Calculations on HfPdGa [#194] with DFT-r2SCAN yield a quadrupole coupling size (Pd) of 161 MHz, a highest NQR line (Pd) of 48.3 MHz, a field gradient Vzz (Ga) of 11.1 ×10²¹ V/m², a field gradient's asymmetry (Ga) of 0.01, a quadrupole coupling size (Ga) of 45.8 MHz and a highest NQR line (Ga) of 22.9 MHz. With r2SCAN+rVV10, we obtain for Sn(OH)Br [P21/c] a volume of 19.5 Å³ per atom. Calculations on CsEuAsSe3 [#14] with r2SCAN+rVV10 yield a density of 5.35 g/cm³, an energy above competing phases of 23 meV/atom and a cohesive energy of 3.68 eV/atom. Calculations on Ga2Al3O8 [#12] with DFT-r2SCAN yield a largest atomic moment of 0.17 μB, a magnetisation of 0.09 T, a size of the spin polarisation at Fermi level of 100 % and a lead of parallel spins over the best other order of 6 meV per magnetic atom.